Computed values

Compound & Space group & Theory & Remark & Result \\
\hline
Cu2Ti3CrS8 & R-3m & SevenNet-0 (machine-learned potential) & - & unit-cell volume (hexagonal axes) 749.1 Å³; number of formula units Z 3; volume per atom 17.84 Å³ \\
Ag$_{3}$CuCl$_{8}$ & R-3m & N12 & - & cell volume V (hexagonal axes) 759.9 Å³; number of atoms in the cell 36 \\
LaCuSb$_{2}$ & P4/nmm & GGA-PBEsol & - & volume of the conventional unit cell 192.1 Å³; number of formula units Z 2 \\
Cd$_{7}$ZnS$_{7}$Se & R3m & GGA-PBEsol & - & cell volume V (hexagonal axes) 1176 Å³; number of atoms in the cell 48 \\
V$_{6}$PN$_{2}$ & P-31m & MACE-MPA-0 (machine-learned potential) & - & unit cell volume (Z = 1) 106.0 Å³; volume per atom 11.78 Å³ \\
CaZn$_{2}$ & Imma & r²SCAN & - & volume of the conventional unit cell (12 atoms) 247.3 Å³ \\
tetragonal CHN & - & DFT-LDA & doubtful: it relaxed to a cell whose proportions differ from the given one's by over 8% & cell volume (6 atoms) 63.22 Å³ \\
YVO$_{3}$ & Imma & SevenNet-l3i5 (machine-learned potential) & - & conventional cell volume 238.8 Å³; number of atoms in the cell 20 \\
MgPtPdGe & F-43m & r²SCAN & - & unit cell volume (Z = 4) 244.0 Å³ \\
Hf$_{4}$Ni$_{4}$BiSb$_{3}$ & Fmm2 & rVV10 & - & conventional cell volume 1050 Å³; number of formula units Z 4 \\
K2CdThTe2S2 & P2/m & PET-MAD-S 1.6+D3(BJ) (machine-learned potential) & - & volume of the conventional unit cell (8 atoms) 249.4 Å³; volume per atom 31.17 Å³ \\
TiMo3Ga2C2 & P3m1 & SevenNet-l3i5 (machine-learned potential) & - & unit cell volume 108.2 Å³; number of formula units Z 1 \\
Mg$_{3}$AuZn$_{2}$ & P4/mmm & r²SCAN & - & conventional cell volume (Z = 1) 104.0 Å³; volume per atom 17.34 Å³ \\
monoclinic nitrogen tetroxide & - & rev-vdW-DF2 & - & cell volume 160.1 Å³; number of atoms in the cell 12; volume per atom 13.34 Å³ \\
MnThI6 & R-3 & r2SCAN+U+rVV10 & - & unit cell volume (hexagonal axes, Z = 3) 957.4 Å³ \\
antiperovskite Sr$_{3}$NSb & Pm-3m & PET-OMat-S+D3(BJ) (machine-learned potential) & - & unit cell volume 136.8 Å³; number of formula units Z 1 \\
SrAu$_{2}$ZnAl & F222 & r²SCAN & - & unit-cell volume (20 atoms) 429.3 Å³ \\
Zn$_{10}$Ti$_{19}$O$_{48}$ & P1 & r2SCANh & - & cell volume (77 atoms) 874.7 Å³ \\
SbInO$_{3}$ & R3c & GGA-PBEsol & - & volume of the unit cell (hexagonal axes) 450.4 Å³; number of formula units Z 6; volume per atom 15.01 Å³ \\
AgAlClBr$_{3}$ & P1 & HSE & - & unit cell volume 210.7 Å³; number of formula units Z 1; volume per atom 35.11 Å³ \\
KLuMg$_{6}$Se$_{2}$S$_{6}$ & P-3m1 & r²SCAN & - & unit-cell volume 383.0 Å³; number of formula units Z 1; volume per atom 23.94 Å³ \\
RbScS$_{2}$ & P6$_{3}$/mmc & r²SCAN & - & cell volume (8 atoms) 194.4 Å³ \\
strontium hafnate & Pnma & r2SCAN+rVV10 & - & unit cell volume 270.8 Å³; number of formula units Z 4 \\
C$_{2}$H$_{8}$NO$_{5}$P & P2$_{1}$/c & r2SCAN+rVV10 & - & cell volume (68 atoms) 601.8 Å³ \\
BaSrHfSnO$_{6}$ & I-4 & GGA-PBE & - & cell volume (20 atoms) 284.9 Å³ \\
Sc3Sb2Te & P63/mmc & GGA-PBEsol & - & unit cell volume 294.9 Å³; number of atoms in the cell 12 \\
Ag$_{2}$SnTe$_{3}$ & Cc & r2SCAN+rVV10 & - & unit cell volume 787.7 Å³; number of formula units Z 4 \\
2H-tantalum diselenide & P6$_{3}$/mmc & rVV10 & - & unit cell volume (6 atoms) 138.3 Å³ \\
In$_{2}$BAlAs$_{4}$ & P3m1 & GGA-PBEsol & - & unit cell volume 184.8 Å³; number of formula units Z 1 \\
InSc3N4 & Pmm2 & GGA-PBE & - & unit cell volume 111.4 Å³; number of formula units Z 1; volume per atom 13.92 Å³ \\
Sr2TiNbO6 & P4/mmm & MACE-MPA-0 (machine-learned potential) & - & volume of the conventional unit cell 129.7 Å³; number of formula units Z 1 \\
PrZrN$_{2}$ & R-3m & r²SCAN & - & conventional cell volume (hexagonal axes, Z = 3) 172.8 Å³ \\